Simulation summary

Formula, Symmetry, Case, Theory, Remark, Result
Al1 Au1, #8, -, r2SCAN meta-GGA, -, DOS within ~0.2 eV of EF 0.259 states/eV per atom; ħω_p (directional average) 5.909 eV; ⟨ρλ⟩ (orientational average) 13.97 10⁻¹⁶ Ω m²
Cu1 F6 Rh1, #147, -, r2SCAN meta-GGA, "doubtful: the run may have ended in a false, metastable or unconverged electronic or spin state", crystal density 5.059 g/cm^3; average nearest-neighbor distance 1.924 Å; lattice constant a 4.873 Å; lattice parameter c 13.43 Å
Pt1 Se4 W1, #12, -, rVV10, -, cell volume per atom 23 Å^3/atom
Au4 Cu1 Y5, #123, -, r2SCAN meta-GGA, -, avg. Bader vol. (Y) 15.8 Å3; avg. Bader vol. (Cu) 25.4 Å3; avg. Bader vol. (Au) 30.4 Å3
Ir5Ga6, Immm, -, r2SCAN meta-GGA, -, cell volume per atom 15 Å^3/atom
As1 Ba2 I1, #166, -, r2SCAN meta-GGA, -, crystal density 4.68 g/cm^3; energy above the convex hull of competing phases -73 meV/atom; crystal binding energy relative to isolated atoms 3.81 eV/atom
Sr2(CN2)F2, P-3m1, at 600 K, r2SCAN meta-GGA, -, frequency below which phonons contribute 50% of κL in 100 nm grains 83 cm^-1; frequency below which phonons contribute 90% of κL in 100 nm grains 171 cm^-1
AgMg2GaTe4, I-42m, -, r2SCAN + SOC, -, "thermopower S (undoped, a direction, 900 K) -426 uV/K; thermoelectric power of the undoped crystal parallel to the c axis at 900 K -256 uV/K"
L12 Fe3Ga(111) surface, #221, -, r2SCAN meta-GGA, -, ΔE_ads of undissociated H2O at the r²SCAN level -0.32 eV
Co1 Ga2 Hf6, #189, -, r2SCAN meta-GGA, -, enthalpy of formation -0.4 eV/atom
Co1 Ga1 Ge1(100) surface, #62, without spin polarization, r2SCAN meta-GGA, -, surface formation energy 1.0 J m⁻²
O8 Ta1 Ti3, #148, -, HSE06 hybrid DFT, -, enthalpy of formation -2.9 eV/atom